F_i at the Al(001)/Si(001) interface (1.69×10¹⁴ cm⁻²) was studied in r2SCAN meta-GGA (remark: another sort of site lies lower; a lone dopant may differ; an idealized interface; this method failed its lab check), where its electron Schottky barrier height shift, doped minus undoped equals 0.00 eV. C substituting for N at the HfN(111)/GaN(0001) interface (2.85×10¹⁴ cm⁻²) was studied in r2SCAN meta-GGA (remark: carriers limit the shift; a lone dopant may differ; an idealized interface; this method failed its lab check on Si and Ge), where its electron Schottky barrier height shift, doped minus undoped equals 0.07 eV.